According to GW (G0W0 from PBEsol), iron diarsenide (FeAs₂) (Pnnm, No. 58) (+3% uniaxial strain along [100], other dimensions held) has a computed smallest direct gap of 0.560 eV.